First-principles data

Compound & Space group & Theory & Remark & Result \\
\hline
tetragonal ordered Mg0.5Cd0.5GeAs2 & I-4 & HSE06+SOC & - & undoped electrical conductivity over relaxation time along the a axis at 600 K 5.6e-05 ×10¹⁸ per Ω m s; undoped electrical conductivity over relaxation time along the a axis at 900 K 0.0041 ×10¹⁸ per Ω m s; intrinsic c-axis conductivity normalised by the relaxation time τ at 600 K 5.7e-05 ×10¹⁸ per Ω m s; intrinsic c-axis conductivity normalised by the relaxation time τ at 900 K 0.0040 ×10¹⁸ per Ω m s \\
monoclinic CoGeS & P2_1/c & r2SCAN+SOC & The undoped crystal's own electrons and holes change the coefficient by 10 μV/K or more up to 10¹⁸ per cm³ at 300 K, up to 10²⁰ at 600 K and up to 10²⁰ at 900 K, and the second set's often at heavier doping and lower temperature too. Those values hang on the gap, and on giving electrons and holes the same relaxation time. r2SCAN usually makes a gap too narrow. HSE06 gives these bands a gap of 0.39 eV & electrical conductivity divided by relaxation time (undoped, third-best conducting axis, 300 K) 0.062 ×10¹⁸ per Ω m s; electrical conductivity divided by relaxation time (undoped, third-best conducting axis, 600 K) 1.5 ×10¹⁸ per Ω m s; electrical conductivity divided by relaxation time (undoped, third-best conducting axis, 900 K) 5.1 ×10¹⁸ per Ω m s \\
orthorhombic Ag3SbS4 & Pmn2_1 & r2SCAN+SOC & The undoped crystal's own electrons and holes change the coefficient by 10 μV/K or more up to 10¹⁸ per cm³ at 600 K and up to 10¹⁹ at 900 K, and the second set's often at heavier doping and lower temperature too. Those values, of which some even have their sign reversed, hang on the gap, and on giving electrons and holes the same relaxation time. r2SCAN usually makes a gap too narrow. HSE06 gives these bands a gap of 1.20 eV & undoped electrical conductivity over relaxation time along the a axis at 600 K 0.033 ×10¹⁸ per Ω m s; undoped electrical conductivity over relaxation time along the a axis at 900 K 0.31 ×10¹⁸ per Ω m s; intrinsic b-axis conductivity normalised by the relaxation time τ at 300 K 6.8e-05 ×10¹⁸ per Ω m s; intrinsic b-axis conductivity normalised by the relaxation time τ at 600 K 0.029 ×10¹⁸ per Ω m s; intrinsic b-axis conductivity normalised by the relaxation time τ at 900 K 0.28 ×10¹⁸ per Ω m s \\
orthorhombic PdK2S2 & Immm & r2SCAN+SOC & The undoped crystal's own electrons and holes change the coefficient by 10 μV/K or more up to 10¹⁸ per cm³ at 900 K, and the second set's often at heavier doping and lower temperature too. Those values hang on the gap, and on giving electrons and holes the same relaxation time. r2SCAN usually makes a gap too narrow. HSE06 gives these bands a gap of 2.24 eV & 900 K conductivity-to-relaxation-time ratio (undoped) 0.013 ×10¹⁸ per Ω m s \\
orthorhombic MgCu2SiSe4 & Pmn2_1 & r2SCAN+SOC & - & 900 K conductivity-to-relaxation-time ratio (undoped) 0.0015 ×10¹⁸ per Ω m s \\
monoclinic CrY2N4 & P2_1/m & r2SCAN+SOC & - & intrinsic electrical conductivity in the most conductive direction divided by the relaxation time at 900 K 0.0023 ×10¹⁸ per Ω m s; second-largest principal value of intrinsic σ/τ at 900 K 0.0010 ×10¹⁸ per Ω m s; electrical conductivity divided by relaxation time (undoped, third-best conducting axis, 900 K) 0.00059 ×10¹⁸ per Ω m s \\
monoclinic Al2GaP3 & Cc & r2SCAN+SOC & - & intrinsic electrical conductivity in the most conductive direction divided by the relaxation time at 900 K 0.00010 ×10¹⁸ per Ω m s; second-largest principal value of intrinsic σ/τ at 900 K 9.7e-05 ×10¹⁸ per Ω m s; electrical conductivity divided by relaxation time (undoped, third-best conducting axis, 900 K) 9.6e-05 ×10¹⁸ per Ω m s \\
hexagonal Te2Se & P6_3mc & HSE06+SOC & - & 300 K conductivity-to-relaxation-time ratio (undoped) 0.00083 ×10¹⁸ per Ω m s; 600 K conductivity-to-relaxation-time ratio (undoped) 0.14 ×10¹⁸ per Ω m s; 900 K conductivity-to-relaxation-time ratio (undoped) 0.93 ×10¹⁸ per Ω m s \\
tetragonal ordered AgIn0.5Al0.5Te2 & I-4 & r2SCAN+SOC & The undoped crystal's own electrons and holes change the coefficient by 10 μV/K or more up to 10¹⁸ per cm³ at 900 K, and the second set's often at heavier doping and lower temperature too. Those values hang on the gap, and on giving electrons and holes the same relaxation time. r2SCAN usually makes a gap too narrow. HSE06 gives these bands a gap of 1.32 eV & undoped electrical conductivity over relaxation time along the a axis at 600 K 0.00031 ×10¹⁸ per Ω m s; undoped electrical conductivity over relaxation time along the a axis at 900 K 0.013 ×10¹⁸ per Ω m s; intrinsic c-axis conductivity normalised by the relaxation time τ at 600 K 0.00031 ×10¹⁸ per Ω m s; intrinsic c-axis conductivity normalised by the relaxation time τ at 900 K 0.012 ×10¹⁸ per Ω m s \\
monoclinic ordered AgInSe1.5S0.5 & C2 & r2SCAN+SOC & The undoped crystal's own electrons and holes change the coefficient by 10 μV/K or more up to 10¹⁸ per cm³ at 600 K and up to 10¹⁹ at 900 K, and the second set's often at heavier doping and lower temperature too. Those values, of which some even have their sign reversed, hang on the gap, and on giving electrons and holes the same relaxation time. r2SCAN usually makes a gap too narrow. HSE06 gives these bands a gap of 1.15 eV & intrinsic electrical conductivity in the most conductive direction divided by the relaxation time at 600 K 0.010 ×10¹⁸ per Ω m s; intrinsic electrical conductivity in the most conductive direction divided by the relaxation time at 900 K 0.15 ×10¹⁸ per Ω m s; second-largest principal value of intrinsic σ/τ at 600 K 0.0080 ×10¹⁸ per Ω m s; second-largest principal value of intrinsic σ/τ at 900 K 0.12 ×10¹⁸ per Ω m s; electrical conductivity divided by relaxation time (undoped, third-best conducting axis, 600 K) 0.0078 ×10¹⁸ per Ω m s; electrical conductivity divided by relaxation time (undoped, third-best conducting axis, 900 K) 0.12 ×10¹⁸ per Ω m s \\
orthorhombic AgLaBaTe2S & Cmcm & HSE06+SOC & - & undoped electrical conductivity over relaxation time along the a axis at 900 K 0.0012 ×10¹⁸ per Ω m s; intrinsic b-axis conductivity normalised by the relaxation time τ at 900 K 0.00072 ×10¹⁸ per Ω m s; intrinsic c-axis conductivity normalised by the relaxation time τ at 900 K 0.00029 ×10¹⁸ per Ω m s \\
HgSnS & Cmcm & r2SCAN+SOC & The undoped crystal's own electrons and holes change the coefficient by 10 μV/K or more up to 10²⁰ per cm³ at 300 K, up to 10²⁰ at 600 K and up to 10²⁰ at 900 K, and the second set's often at heavier doping and lower temperature too. Those values, of which some even have their sign reversed, hang on the overlap, and on giving electrons and holes the same relaxation time. r2SCAN can close a real gap. HSE06 gives these bands no gap & 300 K conductivity-to-relaxation-time ratio (undoped) 50 ×10¹⁸ per Ω m s; 600 K conductivity-to-relaxation-time ratio (undoped) 54 ×10¹⁸ per Ω m s; 900 K conductivity-to-relaxation-time ratio (undoped) 59 ×10¹⁸ per Ω m s \\